{"compound": "KBa₂Al₂F₁₁", "space_group": "I4/mmm", "method": "r2SCAN", "distance between the nearest aluminum and fluorine atoms [Å]": 1.77, "distance between the nearest barium and fluorine atoms [Å]": 2.76, "distance between the nearest potassium and fluorine atoms [Å]": 2.96}
{"compound": "CaVBr₄", "space_group": "C2/m", "method": "r²SCAN+U+rVV10", "distance between the nearest vanadium and bromine atoms [Å]": 2.66, "distance between the nearest calcium and bromine atoms [Å]": 2.85}
{"compound": "CuSbOTe", "space_group": "Pbcm", "method": "r2SCAN", "distance between the nearest antimony and oxygen atoms [Å]": 2.10, "distance between the nearest copper and tellurium atoms [Å]": 2.59}
{"compound": "K₂Sc₂Bi₂S", "space_group": "I4/mmm", "method": "r²SCAN+rVV10", "distance between the nearest scandium and sulfur atoms [Å]": 2.47, "distance between the nearest scandium and bismuth atoms [Å]": 3.17, "distance between the nearest potassium and sulfur atoms [Å]": 3.19}
{"compound": "Mg₆AgGa₂", "space_group": "C2/m", "method": "r2SCAN", "distance between the nearest magnesium and silver atoms [Å]": 2.79, "distance between the nearest magnesium and gallium atoms [Å]": 2.84}
{"compound": "Ca3Al2Sn4", "space_group": "C2/m", "method": "r2SCAN", "distance between the nearest aluminum and tin atoms [Å]": 2.73, "distance between the nearest calcium and tin atoms [Å]": 3.19}
{"compound": "Tl₂AgNbSe₄", "space_group": "Fddd", "method": "r²SCAN+rVV10", "distance between the nearest niobium and selenium atoms [Å]": 2.41, "distance between the nearest silver and selenium atoms [Å]": 2.65, "distance between the nearest thallium and selenium atoms [Å]": 3.30}
{"compound": "Ta4VMo5", "space_group": "P4/mmm", "method": "r2SCAN", "distance between the nearest vanadium and molybdenum atoms [Å]": 2.70, "distance between the nearest tantalum and molybdenum atoms [Å]": 2.77}
{"compound": "Sr₂UZrO₆", "space_group": "P2₁/c", "method": "r²SCAN+U", "distance between the nearest zirconium and oxygen atoms [Å]": 2.11, "distance between the nearest uranium and oxygen atoms [Å]": 2.25, "distance between the nearest strontium and oxygen atoms [Å]": 2.50}
{"compound": "Y4GaC2S", "space_group": "P-6m2", "method": "r2SCAN", "distance between the nearest yttrium and carbon atoms [Å]": 2.50, "distance between the nearest yttrium and sulfur atoms [Å]": 2.84, "distance between the nearest yttrium and gallium atoms [Å]": 3.26}
{"compound": "C₈H₁₂N₆O₆", "space_group": "P2₁/c", "method": "r²SCAN+rVV10", "distance between the nearest hydrogen and nitrogen atoms [Å]": 1.01, "distance between the nearest carbon and oxygen atoms [Å]": 1.24, "distance between the nearest carbon and nitrogen atoms [Å]": 1.33}
{"compound": "MoNCl3", "space_group": "P-1", "method": "r²SCAN+rVV10", "distance between the nearest molybdenum and nitrogen atoms [Å]": 1.67, "distance between the nearest molybdenum and chlorine atoms [Å]": 2.26}
{"compound": "Pd₈AlSb₂", "space_group": "C2/m", "method": "r2SCAN", "distance between the nearest palladium and aluminum atoms [Å]": 2.56, "distance between the nearest palladium and antimony atoms [Å]": 2.62}
{"compound": "La₃NbO₇", "space_group": "Cmcm", "method": "r2SCAN", "distance between the nearest niobium and oxygen atoms [Å]": 1.99, "distance between the nearest lanthanum and oxygen atoms [Å]": 2.34}
{"compound": "C34H32N4O8Zn2", "space_group": "P-1", "method": "r²SCAN+rVV10", "distance between the nearest hydrogen and carbon atoms [Å]": 1.08, "distance between the nearest carbon and oxygen atoms [Å]": 1.26, "distance between the nearest nitrogen and carbon atoms [Å]": 1.34, "nearest-neighbour C–C distance [Å]": 1.38, "distance between the nearest nitrogen and zinc atoms [Å]": 2.02}
{"compound": "Rb₃(SeO₄)F", "space_group": "P-43m", "method": "r2SCAN", "distance between the nearest selenium and oxygen atoms [Å]": 1.65, "distance between the nearest rubidium and fluorine atoms [Å]": 2.88}